## Hg3UTe2Br6 (C2/m)
r2SCAN+U results
hole effective mass at 30° from [101]: 2.2 m_e
hole effective mass at 16° from [10−1]: 3.9 m_e
m*$_{h}$,b: 6.7 m_e

## MoZr on amorphous SiO2
r2SCAN results
remark: a learned potential made the glass
Φ$_{m}$,eff: 3.576 eV
electrode work function (WF) after interface cleavage: 3.331 eV

## Ca$_{2}$LaSnO (P4/mmm)
r2SCAN results
average interband ε₂ between 800 and 2500 nm: 10

## MgZnNiTi3O9 (P3), at 600 K
r2SCAN+U results
cutoff frequency for 50% of the phonon heat transport: 81 cm^-1
cutoff frequency for 90% of the phonon heat transport: 188 cm^-1